Computed values

| Compound | Space group | Case | Functional | Result | measured |
|---|---|---|---|---|---|
| LiRhV2O6 | Pnnm | - | r²SCAN | mass density 5.45 g/cm^3; E_hull (compound itself excluded from the hull) 134 meV per atom; cohesive energy 5.43 eV atom⁻¹; total DOS at the Fermi energy 0.36 per eV per atom | - |
| tetragonal PbVO4 | I41/amd | - | r²SCAN | mass density 6.38 g/cm^3; E_hull (compound itself excluded from the hull) 143 meV per atom; cohesive energy 5.01 eV atom⁻¹; total DOS at the Fermi energy 0.37 per eV per atom | - |
| Cs2RbCoF6 | Fm-3m | no spin | r2SCAN+U | mass density 4.71 g/cm^3 | - |
| monoclinic CoFeF6 | P21/c | - | r2SCAN+U | mass density 3.73 g/cm^3; E_hull (compound itself excluded from the hull) 3 meV per atom | - |
| rhombohedral Li2AgBiSe3 | R3m | - | r2SCAN+rVV10 | mass density 6.03 g/cm^3; E_hull (compound itself excluded from the hull) 32 meV per atom; cohesive energy 3.21 eV atom⁻¹ | - |
| orthorhombic BaB2O4 | P212121 | - | r²SCAN | mass density 4.12 g/cm^3; E_hull (compound itself excluded from the hull) 40 meV per atom; cohesive energy 6.54 eV atom⁻¹ | BaB2O4 (β, R3c): density 3.85 g/cm³ (calculated from X-ray cell, X-ray diffraction) |
| AlB2-type CaGa2 | P6/mmm | - | r²SCAN | mass density 4.35 g/cm^3; cohesive energy 3.17 eV atom⁻¹; total DOS at the Fermi energy 0.45 per eV per atom | - |
| CuMoO4-III | P-1 | - | r²SCAN | mass density 5.56 g/cm^3; E_hull (compound itself excluded from the hull) -7 meV per atom; cohesive energy 5.13 eV atom⁻¹ | - |